Computed values

When Ba2MnPuO6 in Fm-3m, cubic is calculated with r2SCAN+U, the Ba-site Vzz is 0.37 ×10²¹ V/m², the asymmetry parameter η of the Ba EFG tensor is 0.82, the Ba quadrupolar coupling constant CQ (absolute value) is 2.10 MHz, the highest nuclear quadrupole resonance frequency of barium is 1.16 MHz, the Mn-site Vzz is -0.31 ×10²¹ V/m² and the asymmetry parameter η of the Mn EFG tensor is 0.40.
When Ca2Ag17 in R-3m is calculated with r²SCAN, the Ca-site Vzz is 0.82 ×10²¹ V/m², the asymmetry parameter η of the Ca EFG tensor is 0.00, the Ca quadrupolar coupling constant CQ (absolute value) is 0.806 MHz and the highest nuclear quadrupole resonance frequency of calcium is 0.173 MHz.
We ran r2SCAN+U on PuHfO3 in Pnma, orthorhombic and found that its Hf-site Vzz is -2.67 ×10²¹ V/m², its asymmetry parameter η of the Hf EFG tensor is 0.43, its Hf quadrupolar coupling constant CQ (absolute value) is 218 MHz and its highest nuclear quadrupole resonance frequency of hafnium is 45.8 MHz.
When Zr2IrGa8 in P4/mmm, tetragonal is calculated with r²SCAN, the Zr-site Vzz is -1.98 ×10²¹ V/m², the asymmetry parameter η of the Zr EFG tensor is 0.00, the Zr quadrupolar coupling constant CQ (absolute value) is 8.43 MHz and the highest nuclear quadrupole resonance frequency of zirconium is 2.53 MHz.
We ran r2SCAN+U on CdPuF5 in C2/c, monoclinic and found that its Cd-site Vzz is 10.1 ×10²¹ V/m² and its asymmetry parameter η of the Cd EFG tensor is 0.19.
We ran r2SCAN+rVV10 on FrAmTe2 in R-3m, rhombohedral and found that its Fr-site Vzz is -25.2 ×10²¹ V/m², its asymmetry parameter η of the Fr EFG tensor is 0.00, its Te-site Vzz is 2.66 ×10²¹ V/m² and its asymmetry parameter η of the Te EFG tensor is 0.00.
We ran r2SCAN+rVV10 on RbLaZnTe3 in Cmcm, orthorhombic and found that its Rb-site Vzz is -0.39 ×10²¹ V/m², its asymmetry parameter η of the Rb EFG tensor is 0.49, its Rb quadrupolar coupling constant CQ (absolute value) is 1.26 MHz, its highest nuclear quadrupole resonance frequency of rubidium is 0.654 MHz, its La-site Vzz is 4.07 ×10²¹ V/m² and its asymmetry parameter η of the La EFG tensor is 0.08.
We ran r²SCAN on La3Al in Pm-3m, cubic and found that its La-site Vzz is 16.5 ×10²¹ V/m², its asymmetry parameter η of the La EFG tensor is 0.00, its La quadrupolar coupling constant CQ (absolute value) is 82.2 MHz, its highest nuclear quadrupole resonance frequency of lanthanum is 17.6 MHz and its Al-site Vzz is 0.00 ×10²¹ V/m².
When YZnGe in P6_3/mmc, hexagonal is calculated with r²SCAN, the Zn-site Vzz is 2.36 ×10²¹ V/m², the asymmetry parameter η of the Zn EFG tensor is 0.00, the Zn quadrupolar coupling constant CQ (absolute value) is 6.97 MHz, the highest nuclear quadrupole resonance frequency of zinc is 2.09 MHz, the Ge-site Vzz is -2.66 ×10²¹ V/m² and the asymmetry parameter η of the Ge EFG tensor is 0.00.
We ran r²SCAN on Rb2Nb3O5Cl7 in C2/c, monoclinic and found that its Rb-site Vzz is -2.00 ×10²¹ V/m², its asymmetry parameter η of the Rb EFG tensor is 0.99, its Rb quadrupolar coupling constant CQ (absolute value) is 6.46 MHz and its highest nuclear quadrupole resonance frequency of rubidium is 3.72 MHz.
When CaRh2Zn3 in P6/mmm, hexagonal is calculated with r²SCAN, the Rh-site Vzz is -7.59 ×10²¹ V/m² and the asymmetry parameter η of the Rh EFG tensor is 0.01.
When Nb2Co3B2 in C2/m, monoclinic is calculated with r²SCAN, the Nb-site Vzz is 5.16 ×10²¹ V/m², the asymmetry parameter η of the Nb EFG tensor is 0.45, the Nb quadrupolar coupling constant CQ (absolute value) is 39.9 MHz, the highest nuclear quadrupole resonance frequency of niobium is 6.55 MHz, the B-site Vzz is 0.28 ×10²¹ V/m² and the asymmetry parameter η of the B EFG tensor is 0.27.